Simulation summary

LiCuP₃O₉ (P-1, triclinic) was studied in r2SCAN+U, where its magnetization equals 0.069 T.
La₃Ir (Pnma, orthorhombic) was studied in DFT (r2SCAN), where its magnetization equals 0.058 T and its spin polarization at E_F equals 2 %.
Within DFT (r2SCAN), Zr2Fe3Co (P63/mmc) is found to have a magnetization of 0.95 T and a spin polarization at E_F of -5 %.
TlCuPuS3 (Cmcm) was studied in DFT (r2SCAN), where its magnetization equals 0.33 T.
4H hexagonal perovskite barium rhodate was studied in DFT (r2SCAN), where its magnetization equals 0.17 T and its spin polarization at E_F equals -98 %.
caesium hexafluorocobaltate(IV) (Fm-3m, cubic) was studied in r2SCAN+U, where its magnetization equals 0.066 T.
Within DFT (r2SCAN), Hf₆VRh₅ (Pmmn, orthorhombic) is found to have a magnetization of 0.14 T and a spin polarization at E_F of -23 %.
ScHf4Co5 (P4/mmm) was studied in DFT (r2SCAN), where its magnetization equals 0.30 T and its spin polarization at E_F equals 64 %.
Eu₅O₄(SeO₃)₂I₃ (C2/m, monoclinic) was studied in DFT (r2SCAN), where its magnetization equals 0.91 T and its spin polarization at E_F equals 99 %.
Cu2Cr3AsS8 (R-3m) was studied in DFT (r2SCAN), where its magnetization equals 0.38 T and its spin polarization at E_F equals 43 %.
Within r2SCAN+U+rVV10, CsTiGeI₆ (C2, monoclinic) is found to have a magnetization of 0.028 T.
CoIr₃ (R-3m, rhombohedral) was studied in DFT (r2SCAN), where its magnetization equals 0.42 T and its spin polarization at E_F equals -21 %.
Within DFT (r2SCAN), Na₃Rh₂VSe₆ (C2/m, monoclinic) is found to have a magnetization of 0.094 T.
Within r2SCAN+U+rVV10, Rb₂NiBr₄Cl₂ (I4/mmm, tetragonal) is found to have a magnetization of 0.014 T and a spin polarization at E_F of 49 %.
Within r2SCAN+U, hexagonal potassium hexafluorochromate(IV) is found to have a magnetization of 0.18 T.
Co₂RhIrSe₈ (P2/m, monoclinic) was studied in DFT (r2SCAN), where its magnetization equals 0.19 T and its spin polarization at E_F equals 13 %.
Rb₃La₃PuO₈ (R-3m, rhombohedral) was studied in r2SCAN+U, where its magnetization equals 0.15 T.
Within r2SCAN+U+rVV10, Cs2LiTiCl6 (Immm) is found to have a magnetization of 0.045 T.
Chevrel-phase CeMo₆Se₈ was studied in DFT (r2SCAN), where its magnetization equals 0.018 T and its spin polarization at E_F equals 4 %.
Ti₂Nb (P2₁/m, monoclinic) was studied in DFT (r2SCAN), where its magnetization equals 0.036 T and its spin polarization at E_F equals 2 %.
Within DFT (r2SCAN), La₄Rh (I4₁/amd, tetragonal) is found to have a magnetization of 0.051 T and a spin polarization at E_F of 13 %.
Within DFT (r2SCAN), Sc3AlCrN5 (R3m) is found to have a magnetization of 0.00 T and a magnetic energy difference ΔE = E_other − E_FM (lowest-energy other order) of -119 meV per magnetic atom.
Within DFT (r2SCAN), LaCeO₂Te (I4mm, tetragonal) is found to have a magnetization of 0.11 T.
Li₂CeAcSe₄ (P2/m, monoclinic) was studied in r2SCAN+rVV10, where its magnetization equals 0.055 T.